{"compound": "BiPtSe", "space_group": "P2_13", "method": "r2SCAN", "mean phonon frequency (Bi) [cm-1]": 100, "mean phonon frequency (Pt) [cm-1]": 98, "mean phonon frequency (Se) [cm-1]": 142}
{"compound": "AlTe", "space_group": "P-6m2", "method": "r2SCAN+rVV10", "hole mass (in the ab plane) [m_e]": 1.4, "hole mass (along c) [m_e]": 0.17}
{"compound": "C12H7CuF5N", "space_group": "P-1", "method": "r2SCAN+rVV10", "electrons per atom (filled shells, N 2p)": 3.2, "band centre from the valence band top (filled shells, N 2p) [eV]": -5.50, "electrons per atom (filled shells, H 1s)": 0.6, "band centre from the valence band top (filled shells, H 1s) [eV]": -6.41, "electrons per atom (filled shells, Cu 3d)": 9.7, "band centre from the valence band top (filled shells, Cu 3d) [eV]": -1.02}
{"compound": "SmBiW2O9", "space_group": "Pnma", "method": "r2SCAN", "hole mass (along c) [m_e]": 2.8, "hole mass (along b) [m_e]": 3.6}
{"compound": "SrPtZn2", "space_group": "Pnma", "method": "r2SCAN", "plasma frequency [eV]": 3.05, "rms Fermi velocity [×10⁵ m/s]": 4.57, "resistivity times mean free path [×10⁻¹⁶ Ω m²]": 25.5, "lowest plasma frequency [eV]": 2.67, "highest plasma frequency [eV]": 3.58, "resistivity times mean free path along best axis [×10⁻¹⁶ Ω m²]": 18.8}
{"compound": "Sr2ZnWO6", "space_group": "P21/c", "system": "Li on Sr's site", "method": "HSE06", "remark": "The perfect crystal gains by a distortion that a defect or a carrier set off in another calculation, so it is probably unstable at 0 K, and these numbers are for the undistorted form", "transition level above valence band (+1/-1) [eV]": 0.98, "transition level below conduction band (+1/-1) [eV]": 3.60}
{"compound": "Li6OsO6", "space_group": "R-3", "method": "r2SCAN shifted to the HSE06 gap", "onset of direct absorption at 10 per μm [eV]": 1.48, "efficiency of an ideal solar cell 0.5 μm thick by direct absorption [%]": 24.5}
{"compound": "wurtzite AlN", "space_group": "P63mc", "system": "H on N's site, in the growth that favours it most", "method": "r2SCAN with HSE06 band edges", "formation energy with Fermi level in mid gap [eV]": 2.80}
{"compound": "La4ZnSn3", "space_group": "Pmm2", "method": "r2SCAN", "plasma frequency [eV]": 1.88, "rms Fermi velocity [×10⁵ m/s]": 2.83, "resistivity times mean free path [×10⁻¹⁶ Ω m²]": 42.8, "lowest plasma frequency [eV]": 0.47, "highest plasma frequency [eV]": 2.85, "resistivity times mean free path along best axis [×10⁻¹⁶ Ω m²]": 19.8}
{"compound": "CaMgSc4O8", "space_group": "R3m", "system": "Cd atom occupying a Sc lattice site (Cd_{Sc}) (4-fold site), 1/16 substitution", "method": "PBEsol", "net spin moment of the cell [μB]": 0.998, "largest spin moment on one atom [μB]": 0.108}
{"compound": "FeBr2", "space_group": "C2/m", "method": "r2SCAN+U+rVV10", "electron mass (along b) [m_e]": 0.75, "electron mass (along a) [m_e]": 6.2}
{"compound": "Au3Ag2In", "space_group": "P-6m2", "system": "strained +2.25% in shear between [11-20] and [0001]", "method": "LDA", "density of states within about 0.2 eV of the Fermi level [states/eV per atom]": 0.285}
{"compound": "Cu3SeS2", "space_group": "Cmcm", "method": "HSE06", "calculated band gap [eV]": 0.00}
{"compound": "Mn2GeS4", "space_group": "Pnma", "system": "at 600 K", "method": "r2SCAN", "lattice thermal conductivity [W/(m K)]": 1.3, "isotopically pure lattice thermal conductivity [W/(m K)]": 1.3, "lattice thermal conductivity in 100 nm grains [W/(m K)]": 1.1, "lattice thermal diffusivity [mm²/s]": 0.66, "isochoric heat capacity [MJ/(m³ K)]": 1.99, "heat capacity weighted anharmonic linewidth percent of frequency": 6.9}
{"compound": "MgCN2", "space_group": "R-3m", "system": "-1.5% biaxial strain in (11-20), no Poisson relaxation", "method": "HSE06+BSE", "binding energy of the lowest direct exciton [eV]": 1.296, "refractive index at 589 nm with excitons": 1.943}
{"compound": "SrBiO2Br", "space_group": "Cmcm", "system": "Sn on Bi's site", "method": "r2SCAN with HSE06 band edges", "unpaired electrons (charge +1)": 0.00, "unpaired electrons (charge 0)": 1, "unpaired electrons (charge -1)": 0.00}
{"compound": "2H-MoS2", "system": "Zr atom occupying a Mo lattice site (Zr_{Mo})", "method": "HSE06", "transition level above valence band (0/-1) [eV]": 0.26, "transition level below conduction band (0/-1) [eV]": 1.20, "transition level above valence band (-1/-2) [eV]": 0.79, "transition level below conduction band (-1/-2) [eV]": 0.67}
{"compound": "Sc2Hg3Sb4", "space_group": "P-43m", "method": "r2SCAN", "mean electron effective mass [m_e]": 0.41}
{"compound": "Y2RuPd", "space_group": "Fm-3m", "method": "r2SCAN", "reflectance (450 nm) [%]": 40, "reflectance (550 nm) [%]": 50, "reflectance (633 nm) [%]": 58, "reflectance (650 nm) [%]": 60}
{"compound": "CdSiP2", "space_group": "I-42d", "system": "Cd vacancy", "method": "HSE06", "remark": "further charges may be stable", "zero phonon line (electron capture at charge -1) [eV]": 1.35, "relaxation energy (electron capture at charge -1) [eV]": 0.30, "mean phonon energy (electron capture at charge -1) [meV]": 36, "lower bound on the Huang Rhys factor (electron capture at charge -1)": 8.3, "classical barrier to nonradiative capture (electron capture at charge -1) [eV]": 0.93, "emission peak if radiative (electron capture at charge -1) [eV]": 1.05}
{"compound": "Gd3MnAlS7", "space_group": "P6_3", "method": "r2SCAN", "gap slope with pressure [meV/GPa]": -12.2, "calculated gap slope with log volume [eV]": 0.77, "calculated least direct gap slope with log volume [eV]": 0.60, "log moment slope with log volume": 0.04, "hydrostatic bulk modulus [GPa]": 62.8}
{"compound": "amorphous Si0.52Al0.28Ge0.2O1.86", "method": "r2SCAN+rVV10", "remark": "a learned potential made the glass", "harmonic heat capacity (500 K) [J/(g K)]": 0.868, "harmonic heat capacity (600 K) [J/(g K)]": 0.919}
{"compound": "P6/mmm Li3N(11-20) on R-3m Ba3Nb2O8(01-12)", "method": "r2SCAN+rVV10 with HSE06 band edges", "valence offset (film less substrate) [eV]": 3.46, "conduction offset (film less substrate) [eV]": -0.73}
{"compound": "Cu2MgSiTeSe3", "space_group": "Cm", "system": "P atom occupying a Si lattice site (P_{Si})", "method": "HSE06", "transition level above valence band (+1/0) [eV]": 0.94, "transition level below conduction band (+1/0) [eV]": 0.84, "transition level above valence band (0/-1) [eV]": 1.23, "transition level below conduction band (0/-1) [eV]": 0.55}
{"compound": "CaNiGeN", "space_group": "P4/nmm", "method": "r2SCAN", "formation energy [eV/atom]": -0.74}
{"compound": "Sr2RhAu3Ga4", "space_group": "P-4m2", "method": "r2SCAN", "colour CIELAB (L*)": 84, "colour CIELAB (a*)": 2, "colour CIELAB (b*)": 6, "colour CIELAB (C*)": 6}
{"compound": "Ti7Rh", "space_group": "Immm", "system": "(100) surface, film thickness 4.6 Å", "method": "r2SCAN", "density of states within about 0.2 eV of the Fermi level [states/eV per atom]": 1.539}
{"compound": "MoRu3Al2", "space_group": "Cmmm", "method": "r2SCAN", "volume [Å³/atom]": 13.8}
{"compound": "AuInTe2", "space_group": "I-42d", "method": "r2SCAN", "density [g/cm³]": 7.06, "energy above competing phases [meV/atom]": 39, "cohesive energy [eV/atom]": 2.89, "states at Fermi level [per eV per atom]": 0.00}
{"compound": "PbHF3", "space_group": "P21/m", "method": "r2SCAN", "electrons per atom (filled shells, Pb 6s)": 1.9, "band centre from the valence band top (filled shells, Pb 6s) [eV]": -4.26, "electrons per atom (filled shells, Pb 6p)": 0.7, "band centre from the valence band top (filled shells, Pb 6p) [eV]": -3.31, "electrons per atom (filled shells, H 1s)": 0.3, "band centre from the valence band top (filled shells, H 1s) [eV]": -6.85}
{"compound": "Gd3Al2", "space_group": "P4_2/mnm", "method": "r2SCAN", "largest atomic moment [μB]": 7.75, "magnetisation [T]": 2.17, "size of the spin polarisation at Fermi level [%]": 29, "lead of parallel spins over the best other order [meV per magnetic atom]": 52, "measured": "Gd3Al2 (phase not stated): saturation moment per atom = 4.29 μB (polycrystal)"}
{"compound": "NaCuSe", "space_group": "P4/nmm", "system": "electrons", "method": "r2SCAN with spin–orbit coupling", "remark": "The undoped crystal's own electrons and holes change the coefficient by 10 μV/K or more up to 10¹⁸ per cm³ at 900 K, and the second set's often at heavier doping and lower temperature too. Those values hang on the gap, and on giving electrons and holes the same relaxation time. r2SCAN usually makes a gap too narrow. HSE06 gives these bands a gap of 1.16 eV", "Seebeck coefficient at 600 K (doping 1e+18 per cm³) [μV/K]": -319, "Seebeck coefficient at 600 K (doping 1e+19 per cm³) [μV/K]": -149, "Seebeck coefficient at 600 K (doping 1e+20 per cm³) [μV/K]": -50}